Q: What does r2SCAN give for Fe₄Ti₅Sb₄ (space group No. 160)?
A: The bulk modulus K is 105 GPa.

Q: What does r2SCAN give for Ag₂ZnS₄C₄N₄ (space group No. 15)?
A: The bulk modulus K is 13 GPa.

Task: estimate the r2SCAN+rVV10, Reuss's bound, as under hydrostatic pressure result for gray As (space group No. 166).
Answer: bulk modulus K 28 GPa
Measurements on it find a bulk modulus of 59 GPa.

Task: estimate the r2SCAN+U result for Fe₂Mg₃O₇ (space group No. 36).
Answer: bulk modulus K 160 GPa

Q: What does PET-OMat-S (machine-learned potential) give for Ga2AlAs3 (space group P31m)?
A: The bulk modulus K is 62 GPa.

Q: What does r2SCAN+rVV10 give for CoNi₂Se₄ (space group No. 8)?
A: The bulk modulus K is 88 GPa.

Q: What does r2SCAN give for AlGaNiLa (space group No. 160)?
A: The bulk modulus K is 84 GPa.

Task: estimate the r2SCAN+rVV10 result for Ta2PdSe6 (space group C2/m).
Answer: bulk modulus K 42 GPa

Task: estimate the r2SCAN result for ZnCu₂Sr₂O₂S₂ (space group No. 139).
Answer: bulk modulus K 88 GPa

Q: What does r2SCAN give for Nd₄PbTe₃ (space group No. 139)?
A: The bulk modulus K is 59 GPa.

Task: estimate the r2SCAN result for SnAgF₆ (space group No. 2).
Answer: bulk modulus K 23 GPa

Task: estimate the r2SCAN+rVV10 result for Ba2BeAs2 (space group Ibam).
Answer: bulk modulus K 42 GPa